First-principles data

intermetallic RuIr4Co3 (P4/mmm) by DFT (r2SCAN) => volume of the conventional unit cell 104.3 Å³, number of atoms in the cell 8, volume per atom 13.04 Å³
Ba3Cu3Sc4O12 (I4/mcm) by r2SCAN+U => volume of the conventional unit cell 1191 Å³, number of formula units Z 4